Calculated properties

DFT (PBE) predicts that Na3Y3I2Br10 in P2/m, no. 10 has a volume of the conventional unit cell of 867.4 Å³, a number of atoms in the cell of 18 and a volume per atom of 48.19 Å³.
MS-PBEl predicts that chalcopyrite AgTlSe2 in I-42d, no. 122 has a volume of the conventional unit cell (Z = 4) of 473.6 Å³.